When the (010) face of ordered Mg<sub>0.4</sub>Cd<sub>0.6</sub>S<sub>0.2</sub>Te<sub>0.8</sub> [#8] (9.0 Å thick film) is calculated with HSE06, the surface ionization energy is 6.10 eV.
We ran r²SCAN+rVV10 on PuBr3-type NdBr<sub>3</sub> (calculated at 300 K) and found that its cutoff frequency for 50% of the phonon heat transport in 100 nm grains is 50 cm^-1 and its cutoff frequency for 90% of the phonon heat transport in 100 nm grains is 124 cm^-1.
We ran r²SCAN+rVV10 on SrBiAuTe<sub>3</sub> [#11] and found that its Bi quadrupolar coupling magnitude is 129 MHz and its position of the highest-frequency peak in the bismuth NQR spectrum is 21.4 MHz.
We ran r²SCAN+U+rVV10 on V3SI3Br4 [Cm] and found that its shortest V–S distance is 2.36 angstrom, its shortest V–Br distance is 2.55 angstrom and its shortest V–I distance is 2.74 angstrom.